First-principles data

Q: What does r2SCAN give for C40 tantalum disilicide in P6$_4$22?
A: The volume of the conventional unit cell (Z = 3) is 129.8 Å³ and the volume per atom is 14.42 Å³.

Task: estimate the HSE06 result for BaCu2Se2 in I4/mmm.
Answer: volume of the conventional unit cell (Z = 2) 217.7 Å³

Task: estimate the HSE06 result for MgAl2Se2S2 in C2.
Answer: volume of the conventional unit cell 329.5 Å³, number of formula units Z 2 and volume per atom 23.54 Å³

Task: estimate the r2SCAN result for Y$_2$CoZn$_2$ in C2/m.
Answer: volume of the conventional unit cell (Z = 4) 405.8 Å³

Q: What does rVV10 give for HfMoS$_2$Te$_2$ in P-3m1?
A: The volume of the conventional unit cell is 150.1 Å³, the number of formula units Z is 1 and the volume per atom is 25.02 Å³.

Task: estimate the r²SCAN+rVV10 result for K2ZnBr4 in P21/m.
Answer: volume of the conventional unit cell 447.4 Å³ and number of atoms in the cell 14

Q: What does N12 give for zircon-type lutetium arsenate?
A: The volume of the conventional unit cell is 300.0 Å³ and the number of formula units Z is 4.

Q: What does r2SCAN give for indium monosulfide in I4/mcm?
A: The volume of the conventional unit cell is 410.1 Å³ and the number of formula units Z is 8.

Task: estimate the r2SCAN result for Ni$_6$AuZn$_2$ in C2/m.
Answer: volume of the conventional unit cell 212.2 Å³ and number of atoms in the cell 18

Task: estimate the r2SCAN result for In3AsS3 in Cm.
Answer: volume of the conventional unit cell 393.8 Å³ and number of formula units Z 2

Q: What does r²SCAN+rVV10 give for Ba$_3$GaS$_4$Cl in I4/mcm?
A: The volume of the conventional unit cell (36 atoms) is 958.3 Å³ and the volume per atom is 26.62 Å³.

Q: What does r²SCAN+rVV10 give for MnSbTe$_4$ in C2/m?
A: The volume of the conventional unit cell is 348.0 Å³, the number of formula units Z is 2 and the volume per atom is 29.00 Å³.

Q: What does PBEsol give for Na$_3$Cr$_3$GeO$_8$ in P2/m?
A: The volume of the conventional unit cell is 160.1 Å³ and the number of formula units Z is 1.

Q: What does rev-vdW-DF2 give for ordered W$_{0.5}$Mo$_{0.5}$O$_3$ in Pm?
A: The volume of the conventional unit cell is 101.8 Å³, the number of atoms in the cell is 8 and the volume per atom is 12.73 Å³.

Task: estimate the r2SCAN result for Co$_3$Pt$_2$ in Fdd2.
Answer: volume of the conventional unit cell (40 atoms) 518.8 Å³

Task: estimate the r2SCAN result for Ti$_2$TcFe in P4/mmm.
Answer: volume of the conventional unit cell 56.80 Å³ and number of atoms in the cell 4

Q: What does PBE+U give for Cr$_2$Ti$_2$O$_7$ in C2/m?
A: The volume of the conventional unit cell (22 atoms) is 277.0 Å³.

Task: estimate the r²SCAN+rVV10 result for ordered Sb$_2$Te$_{1.5}$Se$_{1.5}$ in Cm.
Answer: volume of the conventional unit cell (20 atoms) 601.8 Å³

Task: estimate the PBEsol result for MgBiS$_2$I in C2/m.
Answer: volume of the conventional unit cell (20 atoms) 498.7 Å³ and volume per atom 24.94 Å³

Q: What does PET-MAD-S 1.6 (machine-learned potential) give for LiMgPtSn in F-43m?
A: The volume of the conventional unit cell (Z = 4) is 266.2 Å³.

Task: estimate the LDA result for ordered PbTe$_{0.75}$Se$_{0.25}$ in Pm-3m.
Answer: volume of the conventional unit cell (8 atoms) 246.7 Å³

Task: estimate the r2SCAN result for Ba$_3$Ni$_3$As$_4$ in C2/m.
Answer: volume of the conventional unit cell 3958 Å³, number of atoms in the cell 160 and volume per atom 24.74 Å³

Q: What does r2SCAN give for Al$_4$BSb$_5$ in R3m?
A: The volume of the conventional unit cell (hexagonal axes) is 818.8 Å³ and the number of formula units Z is 3.

Task: estimate the PBEsol result for Li$_2$Ge$_2$S$_3$ in C2/m.
Answer: volume of the conventional unit cell (14 atoms) 281.8 Å³

Q: What does r2SCAN give for Zr5Zn4 in Im-3m?
A: The volume of the conventional unit cell is 2391 Å³, the number of atoms in the cell is 126 and the volume per atom is 18.98 Å³.

Q: What does r²SCAN+U give for Yb$_2$CuWO$_6$ in C2/m?
A: The volume of the conventional unit cell is 247.4 Å³ and the number of formula units Z is 2.

Q: What does PBEsol give for Zr$_3$TiCo$_4$Ge$_4$ in Cm?
A: The volume of the conventional unit cell (24 atoms) is 358.1 Å³ and the volume per atom is 14.92 Å³.

Q: What does r2SCAN give for La$_3$Rh$_6$Sb$_5$ in Pmmn?
A: The volume of the conventional unit cell (28 atoms) is 611.2 Å³.

Task: estimate the MACE-MPA-0 (machine-learned potential) result for Rh$_3$Cu$_4$ in I4/mmm.
Answer: volume of the conventional unit cell 183.0 Å³ and number of formula units Z 2

Q: What does r2SCAN give for CaPdF6 in R-3?
A: The volume of the conventional unit cell (hexagonal axes) is 340.1 Å³ and the number of formula units Z is 3.

Q: What does HSE06 give for PbZn15Ta8N24 in P1?
A: The volume of the conventional unit cell (48 atoms) is 625.9 Å³ and the volume per atom is 13.04 Å³.

Task: estimate the rVV10 result for C$_8$H$_{24}$Ga$_2$N$_2$ in P2$_1$/c.
Answer: volume of the conventional unit cell (Z = 2) 629.2 Å³ and volume per atom 8.739 Å³